At the r²SCAN with spin–orbit coupling level, SiAs$_4$Se$_8$ (F-43m) (remark: The undoped crystal's own electrons and holes change the coefficient by 10 μV/K or more up to 10¹⁸ per cm³ at 600 K and up to 10¹⁹ at 900 K, and the second set's often at heavier doping and lower temperature too. Those values, of which some even have their sign reversed, hang on the gap, and on giving electrons and holes the same relaxation time. r2SCAN usually makes a gap too narrow. HSE06 gives these bands a gap of 0.98 eV) shows a undoped carriers of each sign (600 K) of 1.2e+17 per cm³ and a undoped carriers of each sign (900 K) of 2.1e+18 per cm³.